DFT results

| Compound | Space group | System | Method | Remark | Result |
|---|---|---|---|---|---|
| LaCo2Si4 | Pnma | - | r²SCAN | - | EFG V_zz (La) 5.30 ×10²¹ V/m²; electric field gradient asymmetry η at the lanthanum nucleus 0.15; magnitude of the La quadrupole coupling constant 26.4 MHz; highest nuclear quadrupole resonance frequency of lanthanum 5.64 MHz |
| FeAs2O7 | C2, No. 5 | - | r2SCAN+U | - | mean atomic volume 12 Å3/atom |
| ZrMnB4 | Pbam, No. 55 | - | r²SCAN | - | density of electronic states at ε_F 0.25 per eV per atom |
| HfPtAl | P-62m | - | r²SCAN | - | EFG V_zz (Hf) 15.3 ×10²¹ V/m²; electric field gradient asymmetry η at the hafnium nucleus 0.91; magnitude of the Hf quadrupole coupling constant 1244 MHz; highest nuclear quadrupole resonance frequency of hafnium 243 MHz; EFG V_zz (Al) 0.52 ×10²¹ V/m²; electric field gradient asymmetry η at the aluminum nucleus 0.86 |
| amorphous Si11C69O7H13 (ρ = 2.649 g/cm³) | - | - | r2SCAN+rVV10 | a learned potential made the glass | pressure 7.2 GPa |
| Dy3Ir3Ga8 | Immm, No. 71 | - | r²SCAN | - | incompressibility 112 GPa |
| Ti6Rh5Au | Immm | - | r²SCAN | - | mean atomic volume 15 Å3/atom |
| Zn(N3)2 | P21/c, No. 14 | valence-band holes | HSE06+SOC | - | Seebeck coefficient S at room temperature and doping concentration 1e+18 cm⁻³ 691 μV/K; Seebeck coefficient S at room temperature and doping concentration 1e+19 cm⁻³ 493 μV/K; Seebeck coefficient S at room temperature and doping concentration 1e+20 cm⁻³ 294 μV/K; Seebeck coefficient S at room temperature and doping concentration 1e+21 cm⁻³ 98 μV/K |
| ordered In0.5Ga0.5Te | P3m1, No. 156 | under biaxial strain of +2.4% in the (0001) plane, other dimensions fixed | rVV10 | - | frequency of the lowest Γ-point optical mode (negative values denote imaginary frequencies) 16.06 cm⁻¹ |
| Ag2CdSiTe2Se2 | Fmm2, No. 42 | - | r2SCAN+rVV10 | - | vibrational Helmholtz energy A_vib at 50 K 23 meV atom⁻¹; vibrational Helmholtz energy A_vib at 100 K 15 meV atom⁻¹; vibrational Helmholtz energy A_vib at 200 K -14 meV atom⁻¹; vibrational Helmholtz energy A_vib at 298 K -54 meV atom⁻¹; vibrational Helmholtz energy A_vib at 600 K -220 meV atom⁻¹; vibrational Helmholtz energy A_vib at 1000 K -500 meV atom⁻¹ |
| MgZn2-type YbCd2 | - | - | r²SCAN | - | r.m.s. amplitude of thermal vibration of Yb along the c-axis at T = 298 K 0.107 Å; u_rms of Yb perpendicular to c at 298 K 0.109 Å; r.m.s. amplitude of thermal vibration of Cd along the c-axis at T = 298 K 0.107 Å; u_rms of Cd perpendicular to c at 298 K 0.113 Å |
| ordered Mg0.5Hg0.5Se | Cm, No. 8 | - | r2SCAN+rVV10 | - | electron effective mass 0.12 m_e |
| RbHfON | P4/nmm, No. 129 | pair: N O | PET-MAD, in a cluster expansion on structures that the potential relaxed and DFT didn't | or higher | order–disorder temperature T_OD from a cluster expansion (CE) of ML-potential energies 4000 K; complete disordering temperature (MLIP-based cluster expansion) 4000 K |
| CaMn3Ga4O12 | Im-3 | - | r2SCAN+U | - | σ_abs/V for a small spherical nanoparticle in water at λ = 400–700 nm 1.2 μm²/μm³; σ_abs/V for a small spherical nanoparticle in water at λ = 700–1350 nm 4.3 μm²/μm³ |
| Cs2CuBr7 | I4/mmm, No. 139 | - | r2SCAN+rVV10 | - | shear elastic modulus 7.9 GPa; Young's modulus (Y) 20.4 GPa; Poisson's ratio ν 0.30; ρ 4.37 g/cm3; bulk modulus B 16.7 GPa; A^U 2.8 |
| Mg2SnGeN4 | Pmn21, No. 31 | plane: (1 0 0), donors: 10, acceptors: 10, bias: 0.6, permittivity: 11.7 | Kwant, on bands from HSE06 with spin-orbit coupling | with a chosen permittivity of 11.7 | tunnelling current at a reverse bias of 0.6 V 2.1 log₁₀ of A/cm²; zero-bias tunneling resistance -0.4 log₁₀ of Ω cm²; forward-bias peak tunneling current -1.33 log₁₀ of A/cm² |
| MoRh3Zn2 | P4/mmm, No. 123 | - | r²SCAN | - | R at λ = 450 nm 56 %; R at λ = 550 nm 63 %; R at λ = 633 nm 63 %; R at λ = 650 nm 63 % |
| Ba3Hf2ZrO9 | P-3m1 | at 600 K | r²SCAN | - | lattice thermal conductivity along the a axis within a single 100 nm grain 2.7 W/(m K); intragranular κ_lat along the b axis (grain size 100 nm) 2.7 W/(m K); lattice thermal conductivity along the c axis within a single 100 nm grain 2.6 W/(m K) |
| Cs2HfMo3O12 | C2/c, No. 15 | - | r²SCAN | - | EFG V_zz (Cs) 3.83 ×10²¹ V/m²; electric field gradient asymmetry η at the cesium nucleus 0.65; magnitude of the Cs quadrupole coupling constant 0.318 MHz; highest nuclear quadrupole resonance frequency of cesium 0.065 MHz; EFG V_zz (Hf) 7.97 ×10²¹ V/m²; electric field gradient asymmetry η at the hafnium nucleus 0.92 |
| La5PdZn4 | P4/mmm, No. 123 | - | r²SCAN | - | EFG V_zz (Pd) -2.06 ×10²¹ V/m²; electric field gradient asymmetry η at the palladium nucleus 0.00; magnitude of the Pd quadrupole coupling constant 32.9 MHz; highest nuclear quadrupole resonance frequency of palladium 9.88 MHz |
| PdRhTe3 | Cmc21, No. 36 | - | r²SCAN | - | mean interband ε″ (800–2500 nm) 29 |
| SrCoNi4 | P-6m2 | - | OFR2 | - | magnetization M 0.6 μ_B/atom |
| Mo2PtNi | I4/mmm, No. 139 | - | optPBE-vdW | - | calculated energy band gap 0.0 eV |
| a-Hf0.9Al0.1O1.95/Ge interface | - | - | r2SCAN with hybrid band edges | a learned potential made the glass; this method failed its lab check | CBO (Hf0.9Al0.1O1.95 − Ge) 2.738 eV; VBO (Ge − Hf0.9Al0.1O1.95) 2.711 eV |